Computed values

formula, space group, method, result
NbWSi4, C2/m, GGA-PBE, volume of the conventional unit cell 170.6 Å³; number of atoms in the cell 12
BiInSb2Te6, Cm, PBE+D3(BJ), volume of the conventional unit cell (Z = 2) 634.6 Å³